First-principles data

compound	symmetry	functional	distance to the next valence band [eV]
Cs4NaRbSb2	No. 187	r2SCAN+rVV10	0.16
CsSm2CuS4	Cmcm	r2SCAN+rVV10	0.00
monoclinic RbH2PO4	P21/c	r2SCAN	0.00
K3S3SbSe	No. 161	r2SCAN+rVV10	0.00
ErN2PaSe	No. 107	r2SCAN	0.00
C9H8MgN2O6	No. 9	r2SCAN+rVV10	0.09
Ag2WS4	I-42m	r2SCAN+rVV10	0.22
AuNa2P	No. 63	r2SCAN	0.13
N7P3Pm2	No. 15	r2SCAN	0.09
ZnSiF6·6H2O	R-3	r2SCAN+rVV10	0.00
arsenopyrite-type RuSbTe	No. 14	r2SCAN	0.23
Br2CeCl6	No. 15	r2SCAN+rVV10	0.18
LiNaS	No. 129	r2SCAN	0.00
GaSiTe3	P-31m	r2SCAN+rVV10	0.00
Ag2Br6InNa	No. 146	r2SCAN+rVV10	0.00
Tl2TiI4Br2	C2/m	r2SCAN+rVV10	0.14
As2CaCdRb2	No. 115	r2SCAN+rVV10	0.00
HfSe3Sn	No. 62	r2SCAN+rVV10	0.04
HoLa2S6Tl3	No. 12	r2SCAN+rVV10	1.04
C12H18Br4	No. 9	r2SCAN+rVV10	0.00
AlS4ThTl	No. 11	r2SCAN+rVV10	0.15
CuOSeY	No. 129	r2SCAN	0.00
ErMo2O8Tl	No. 164	r2SCAN	0.19
Al4CuInSe8	No. 5	r2SCAN	0.00
KCdClF2	P4/mmm	r2SCAN	0.00
Br6NdRbSn	No. 149	r2SCAN+rVV10	1.10
Y2Bi2O7	Cm	r2SCAN	0.28
Cl6Li3Tl	No. 146	r2SCAN	0.00
Bi14Br16Pd	No. 2	r2SCAN+rVV10	0.06
Cs2F7KZn2	No. 139	r2SCAN	0.06
GeOSr3	No. 74	r2SCAN+rVV10	0.00
HfIn2O5	No. 62	r2SCAN	0.00